Calculated properties

| crystal | symmetry | case | theory | remark | result | experiment |
|---|---|---|---|---|---|---|
| LuBiO4 | P2/c | - | HSE06 | - | calculated VBM–CBM gap 2.02 eV | - |
| Pb3FeF9·H2O | P-1 | - | r²SCAN+U | - | elastic tensor component C45 -4.3 GPa; elastic tensor component C46 -0.4 GPa; elastic tensor component C56 4.5 GPa | - |
| Mo2C | P-31m | at 300 K | r2SCAN | metallic, and in good metals electrons carry most of the heat; the lattice part leaves out scattering by electrons, so may be too high | electronic contribution to the thermal conductivity at 300 K (Wiedemann–Franz law) 15 W/(m K); phononic part of the thermal conductivity 17 W/(m K); κ_L (isotopically pure) 24 W/(m K); lattice contribution to the thermal conductivity with 100 nm grains 9.9 W/(m K); thermal diffusivity of the lattice 6.4 mm²/s; volumetric heat capacity at constant volume 2.63 MJ/(m³ K); heat-capacity-weighted anharmonic linewidth (% of frequency) 0.19 | Mo2C (hexagonal, P63/mmc): thermal conductivity 31.8 W/(m K) |
| O3-type sodium chromium disulfide | - | - | r²SCAN with spin–orbit coupling | - | magnetic anisotropy energy density -0.090 MJ/m³; magnetocrystalline energy -0.040 meV per magnetic atom; spin magnetisation 0.49 T | - |
| Hf4ZnN2 | Cmcm | - | r2SCAN | - | R(450 nm) 48 %; R(550 nm) 46 %; R(633 nm) 48 %; R(650 nm) 49 % | - |
| MnAu7 | I4/mmm | at the lattice parameters of MnPt7 | PBEsol | - | avg. NN distance r_NN 2.755 angstrom; ⟨d⟩ from the Au site to its 12 NNs 2.758 angstrom | - |
| Ag2CdSnSe2S2 | Fmm2 | point defect Fe_Sn | r²SCAN+rVV10 with HSE06 band edges | - | trap level E_t − E_v (0/-) 0.08 eV; trap depth E_c − E_t (0/-) 0.82 eV | - |
| ordered Bi2Se0.5Te2.5 | R-3m | +0.8% [1-100] uniaxial strain | r²SCAN+rVV10 | - | lowest optical-branch frequency at the BZ center (negative for an imaginary mode) 15.16 1/cm | - |
| Yb2Zn17 | R-3m | - | r2SCAN | - | bulk resistivity times mean free path along the axis where the product is largest 16.0 ×10⁻¹⁶ Ω m² | - |
| ScPtZn | Cmcm | dilute Al solute | r2SCAN | it replaces Zn; with a chemical potential of -0.41 eV for the replaced atom | solution energy referenced to the solute's elemental chemical potential -0.85 eV | - |
| ordered Cs0.25Rb0.75AsH | P1 | - | PBEsol | doubtful: it relaxed to a cell whose proportions differ from the given one's by over 8% | ε(0) 8.6 | - |
| HoMg(110)/AlInN2(100) [wurtzite (11-20)] junction | - | - | r²SCAN+rVV10 | this method failed a lab check: work of separation | interfacial work of separation 2.92 J m-2 | - |
| BaCaMgGa | F-43m | - | r2SCAN | - | absorption cross section per unit volume of a small sphere in water from 400 to 700 nm 27 μm²/μm³; absorption cross section per unit volume of a small sphere in water from 700 to 1350 nm 6.1 μm²/μm³ | - |
| Sc4ZrRh | P4/mmm | - | r2SCAN | - | ħω_p 2.97 eV; RMS Fermi velocity 2.69 ×10⁵ m/s; bulk resistivity × electron mean free path 16.3 ×10⁻¹⁶ Ω m²; min. plasma freq. 0.64 eV; max. plasma freq. 3.60 eV; ρλ along the most favorable axis 11.2 ×10⁻¹⁶ Ω m² | - |
| Al4LaY | F-43m | - | r2SCAN | - | electronic density of states near the Fermi level (within about 0.2 eV) 0.625 states/eV per atom | - |
| ordered ZnIn1.5Ga0.5O4 | R-3m | - | r²SCAN+D4 | - | m_e* 0.22 m_0 | - |
| ZrCuZn2 | Cmcm | - | r2SCAN | - | mean atoms-in-molecules (AIM) basin volume for Zr 15.2 Å3; mean atoms-in-molecules (AIM) basin volume for Cu 15.5 Å3; mean atoms-in-molecules (AIM) basin volume for Zn 15.4 Å3 | - |
| Sc3Pd2Ni | P4/mmm | -2% [110] uniaxial strain | r2SCAN | doubtful | total energy per atom referenced to zero strain 2.226 meV per atom | - |
| anti-K2NiF4-type Sr4P2O | - | - | diffusion Monte Carlo on cohesion (with LDA's fixed nodes, against r²SCAN) | - | ΔE_coh (DMC − DFT) -0.12 eV per atom | - |
| TaNi5Al4 | P4/mmm | - | MACE-MPA-0 (machine-learned potential) | - | formation enthalpy -0.57 eV per atom | - |
| copper germanate(10-2) | P21/c | outermost layer O, subsurface CuGeO | r2SCAN | - | perpendicular relaxation of the outermost oxygen atoms away from the slab's central plane -0.26 angstrom | - |
| AuGeAs2 | C2/m | (010) biaxial strain, ε = +0.75% | PET-OMat-S (machine-learned potential) | - | lowest optical-branch frequency at the BZ center (negative for an imaginary mode) -30.39 1/cm | - |
| Sn2SSe | R3m | - | rVV10 | - | density 5.038 g/cm^3; avg. NN distance r_NN 2.805 angstrom; lattice parameter a 4.108 angstrom; c-axis lattice parameter 23.57 angstrom; ⟨d⟩ from the Sn site to its 3 NNs 2.805 angstrom | - |
| TiNb | Cmmm | - | r2SCAN | - | electronic density of states near the Fermi level (within about 0.2 eV) 1.938 states/eV per atom; average Fermi velocity 3.902 10⁵ m/s | - |
| TiC(100)/LiBr(100) junction | - | - | r²SCAN+rVV10 | - | minimum interfacial distance 2.37 angstrom; interface dipole barrier 0.00 eV | - |
| wurtzite zinc oxide | - | Zn-site K | r²SCAN, against HSE06's band edges | - | acceptor ionization energy 0.57 eV; deepest defect level measured from the nearest band edge 0.57 eV; defect emission peak energy 1.57 eV; classical barrier for nonradiative carrier capture 1.59 eV | - |
| CaMgIn | P-62m | - | r2SCAN | - | elastic tensor component C11 83.1 GPa; elastic tensor component C12 17.1 GPa; elastic tensor component C13 27.4 GPa; elastic tensor component C33 47.9 GPa; elastic tensor component C44 39.9 GPa | - |
| Y2Ni3AlGe4 | P-4m2 | - | r2SCAN | - | average interband ε₂ between 800 and 2500 nm 24 | - |
| ZrSnSe3 | C2/m | - | r²SCAN+rVV10 | - | E_hull 84 meV per atom; cohesive energy of the solid 4.56 eV per atom; density 5.12 g/cm^3; ΔE_f with SOC -1.047 eV per atom | - |
| Fr4US5 | I4 | - | r²SCAN shifted to the HSE06 gap with spin–orbit coupling | - | static index of refraction (electronic only) 2.11; high-frequency dielectric constant 4.44; n at 589 nm 2.37; birefringence Δn at long wavelengths 0.124; birefringence (λ = 589 nm) 0.224; direct absorption edge (α = 1 μm⁻¹) 2.09 eV | - |
| NaLiSi2O5·2H2O | C2/c | - | r2SCAN | - | elastic tensor component C11 120 GPa; elastic tensor component C12 40.2 GPa; elastic tensor component C13 26.7 GPa; elastic tensor component C22 88.1 GPa; elastic tensor component C23 21.0 GPa; elastic tensor component C33 104 GPa | - |
| Ti5Si3 on a c-BN(110) substrate | - | - | r²SCAN with HSE06 band edges | this method failed its lab check | n-SBH 3.12 eV; p-SBH 2.66 eV | - |